Computed values

ScNbO4 (space group Pnc2) (at 600 K) was studied in r²SCAN, where its median phonon MFP for thermal transport equals 13 nm, its median group velocity of heat-carrying phonons equals 3.5 km/s and its median relaxation time of heat-carrying phonons equals 3.0 ps.